Formula	Symmetry	Method	Electron mass in the lightest direction [m_e]	Electron density of states mass [m_e]	Effective density of conduction states at 300 K [per cm³]	Hole mass [m_e]	Hole mass in the lightest direction [m_e]	Hole mass in the heaviest direction [m_e]
orthorhombic Ba<sub>4</sub>Ir<sub>3</sub>O<sub>10</sub>	Cmce, orthorhombic	HSE06	1.3	4.8	2.6e+20	1.5	0.58	43